First-principles data

Q: What does hybrid DFT (HSE06) give for Ba2Pd6GeAs (R-3m)?
A: The cell volume V (hexagonal axes) is 655.6 Å³, the number of formula units Z is 3 and the volume per atom is 21.85 Å³.

Q: What does MACE-MPA-0 (machine-learned potential) give for manganese monosulfide (MnS) (P63/mmc)?
A: The unit cell volume is 67.74 Å³, the number of atoms in the cell is 4 and the volume per atom is 16.94 Å³.

Task: estimate the DFT (r2SCAN) result for PtNi3Ge2Si2 (P4mm).
Answer: unit cell volume (8 atoms) 104.2 Å³ and volume per atom 13.03 Å³

Task: estimate the PET-OMat-S+D3(BJ) (machine-learned potential) result for HgIn4Sb4Se (Cm) (remark: doubtful).
Answer: cell volume (20 atoms) 681.5 Å³

Task: estimate the DFT (PBE) result for Gd2ZnSeS3 (Pc).
Answer: unit cell volume (Z = 2) 320.2 Å³

Q: What does HSE06+D3 give for C28H16N2 (C2/c)?
A: The unit cell volume is 1907 Å³ and the number of formula units Z is 4.

Task: estimate the MACE-MPA-0 (machine-learned potential) result for CaYCo2Ga (Imm2).
Answer: cell volume (Z = 2) 187.3 Å³

Q: What does DFT (r2SCAN) give for BaCa2LaRh (P4/mmm)?
A: The conventional cell volume (5 atoms) is 189.8 Å³ and the volume per atom is 37.96 Å³.

Task: estimate the DFT (PBEsol) result for La3CuGeSe7 (P63).
Answer: unit-cell volume 595.3 Å³, number of formula units Z 2 and volume per atom 24.80 Å³

Q: What does r2SCAN+rVV10 give for plumboselite (Pb3O2(SeO3)) (Cmc21)?
A: The unit-cell volume (36 atoms) is 641.2 Å³ and the volume per atom is 17.81 Å³.

Task: estimate the DFT (r2SCAN) result for CsK2NpO4 (C2/m).
Answer: volume of the unit cell 321.6 Å³ and number of formula units Z 2

Task: estimate the r2SCAN+rVV10 result for Ba2SrUO6 (R-3).
Answer: cell volume (hexagonal axes, 30 atoms) 516.0 Å³

Task: estimate the DFT (r2SCAN) result for YNiGa3Ge (I4mm).
Answer: volume of the conventional unit cell 416.2 Å³ and number of formula units Z 4

Q: What does DFT (r2SCAN) give for BaSr2Zn (P4mm)?
A: The unit cell volume is 177.3 Å³ and the number of atoms in the cell is 4.

Task: estimate the MS-B86bl result for Ba2LaS3 (P-3m1).
Answer: unit-cell volume (6 atoms) 182.1 Å³ and volume per atom 30.34 Å³

Task: estimate the SevenNet-0 (machine-learned potential) result for akimotoite (magnesium metasilicate).
Answer: cell volume V (hexagonal axes) 272.3 Å³, number of formula units Z 6 and volume per atom 9.078 Å³

Q: What does r2SCANh give for IrGe (Pnma)?
A: The volume of the unit cell is 123.5 Å³ and the number of atoms in the cell is 8.

Task: estimate the OFR2 result for zinc-blende ZnTe.
Answer: unit cell volume (Z = 4) 222.3 Å³

Task: estimate the DFT (PBE) result for cesium magnesium tribromide (CsMgBr3) (P63/mmc).
Answer: unit cell volume (10 atoms) 350.5 Å³

Q: What does vdW-DF-cx give for Si2Ge2SSe7 (Cm)?
A: The cell volume is 528.6 Å³ and the number of formula units Z is 2.

Task: estimate the WC result for Ga3SbN4 (P-43m).
Answer: unit cell volume 105.2 Å³ and number of formula units Z 1

Q: What does revTPSS give for Ra3AlN3 (P21/c)?
A: The cell volume V (Z = 4) is 594.4 Å³ and the volume per atom is 21.23 Å³.

Q: What does SevenNet-0 (machine-learned potential) give for ErScP2O8 (I-4m2)?
A: The cell volume V (24 atoms) is 274.2 Å³.

Q: What does DFT (LDA) give for CuTi2Sb3 (P-4m2)?
A: The volume of the conventional unit cell is 113.6 Å³, the number of formula units Z is 1 and the volume per atom is 18.93 Å³.

Q: What does DFT (r2SCAN) give for Mg3PbH2 (Cmcm)?
A: The cell volume is 384.6 Å³ and the number of atoms in the cell is 24.

Q: What does DFT (r2SCAN) give for Hf4NiGa (P4/mcc)?
A: The conventional cell volume (12 atoms) is 224.6 Å³.

Q: What does OFR2 give for KSrNb2O6 (P4/mmm)?
A: The cell volume V (10 atoms) is 128.5 Å³ and the volume per atom is 12.85 Å³.

Q: What does SevenNet-l3i5 (machine-learned potential) give for Mg2Zn3O5 (Imm2)?
A: The conventional cell volume is 246.7 Å³, the number of formula units Z is 2 and the volume per atom is 12.34 Å³.

Q: What does DFT (r2SCAN) give for Al5Te6 (C2/m)?
A: The unit-cell volume is 573.4 Å³ and the number of atoms in the cell is 22.

Task: estimate the DFT (r2SCAN) result for KTa12N16 (P-3m1).
Answer: unit-cell volume 396.1 Å³ and number of atoms in the cell 29

Q: What does DFT (PBEsol) give for V5Ru (Cmmm)?
A: The volume of the unit cell (12 atoms) is 154.5 Å³.

Q: What does DFT (PBEsol) give for BaSnHf2O6 (Pmm2)?
A: The unit cell volume (10 atoms) is 141.9 Å³ and the volume per atom is 14.19 Å³.